Computed values

Crystal & Space group & Theory & Result \\
\hline
CaAl2As2O7 & R32 & r²SCAN & temperature coefficient of the conduction band edge at 300 K (fixed lattice) -0.46 meV/K; zero-point renormalization of the conduction band minimum at fixed lattice parameters -357 meV; conduction band edge shift at 300 K (fixed lattice) -432 meV \\
CuGaTeSe & Cc & r²SCAN & VBM shift per unit temperature at 300 K excluding lattice expansion -0.03 meV/K; shift of the valence band top due to zero-point vibrations in a fixed cell 5 meV; VBM renormalization at 300 K without thermal expansion -4 meV \\
gamma-calcium orthogermanate & - & r²SCAN & temperature coefficient of the conduction band edge at 300 K (fixed lattice) -0.30 meV/K; zero-point renormalization of the conduction band minimum at fixed lattice parameters -187 meV; conduction band edge shift at 300 K (fixed lattice) -232 meV \\
W7MoSe16 & P-6m2, hexagonal & r²SCAN & temperature coefficient of the conduction band edge at 300 K (fixed lattice) -0.18 meV/K; zero-point renormalization of the conduction band minimum at fixed lattice parameters -24 meV; conduction band edge shift at 300 K (fixed lattice) -60 meV \\